{"compound": "CdCl2", "system": "Se_Cl defect in a sheet, 1/24 substitution", "method": "PBEsol", "remark": "doubtful", "ionization potential [eV]": 7.2}
{"compound": "(100) Ga2Sc3N5 surface", "space_group": "C2/m", "system": "t_film = 9.0 Å", "method": "r2SCAN", "surface ionization potential [eV]": 4.4}